Computed values

CuLa2Pd3Sn4 (space group P-4m2, #115), 119Sn nuclear gamma resonance (NGR) spectrum / r²SCAN / average Mössbauer isomer shift (IS) referenced to CaSnO3 or SnO2 1.74 mm/s
Cl14Sn2W3 (space group P1, #1), 119Sn nuclear gamma resonance (NGR) spectrum / r²SCAN+rVV10 / average Mössbauer isomer shift (IS) referenced to CaSnO3 or SnO2 3.78 mm/s
CaPd6Sn6 (space group Immm, #71), 119Sn nuclear gamma resonance (NGR) spectrum / r²SCAN / average Mössbauer isomer shift (IS) referenced to CaSnO3 or SnO2 1.91 mm/s
Ag2LaSn2Y (space group P3m1, #156), 119Sn nuclear gamma resonance (NGR) spectrum / r²SCAN / average Mössbauer isomer shift (IS) referenced to CaSnO3 or SnO2 1.76 mm/s
Au8La3Sn3 (space group C2/m, #12), 119Sn nuclear gamma resonance (NGR) spectrum / r²SCAN / average Mössbauer isomer shift (IS) referenced to CaSnO3 or SnO2 1.79 mm/s
BaCuPdSn2 (space group P4/nmm, #129), 119Sn nuclear gamma resonance (NGR) spectrum / r²SCAN / average Mössbauer isomer shift (IS) referenced to CaSnO3 or SnO2 1.96 mm/s
Au3CuSn4Sr2 (space group P-4m2, #115), 119Sn nuclear gamma resonance (NGR) spectrum / r²SCAN / average Mössbauer isomer shift (IS) referenced to CaSnO3 or SnO2 2.00 mm/s
Nb2Ir2SnSi (space group Pm), 119Sn Mössbauer spectrum / r²SCAN / average Mössbauer isomer shift (IS) referenced to CaSnO3 or SnO2 1.39 mm/s